rhombohedral In$_{4}$MnLiSe$_{8}$ (space group R3m) by r2SCAN+rVV10 -> mean Bader basin volume (Li) 3.8 Å³, mean Bader basin volume (Mn) 11.7 Å³, mean Bader basin volume (In) 17.9 Å³, mean Bader basin volume (Se) 32.6 Å³
Au(110)/KNdS$_{2}$(10$\bar{1}$4) by r2SCAN+rVV10 -> shortest distance across 2.44 Å, interface dipole 1.73 eV